Calculated properties

Sn(SO4)2 [P21/c] was studied in r²SCAN, where its volume of the unit cell equals 576.8 Å³ and its number of formula units Z equals 4.
Within MACE-MPA-0 (machine-learned potential), HfFeIr2Co2Al2 [P-4m2] is found to have a volume of the unit cell of 110.9 Å³ and a number of formula units Z of 1.
Within rVV10, GeS2 [Ibam] is found to have a volume of the unit cell (Z = 4) of 310.7 Å³ and a volume per atom of 25.89 Å³.
Within PBEsol, Mg2Pt5Cu [I4/mmm] is found to have a volume of the unit cell of 233.9 Å³ and a number of atoms in the cell of 16.
Within PBE, PdNiSn2 [Pmn21] is found to have a volume of the unit cell (Z = 2) of 150.3 Å³.
Within r²SCAN, MgAg2GeSe4 [I-42m] is found to have a volume of the unit cell of 414.3 Å³ and a number of atoms in the cell of 16.
Within r²SCAN, La2Pt4ZnSi3 [P-4m2] is found to have a volume of the unit cell (10 atoms) of 185.0 Å³.
Within r²SCAN, YbScIr4 [F-43m] is found to have a volume of the unit cell (Z = 4) of 409.7 Å³.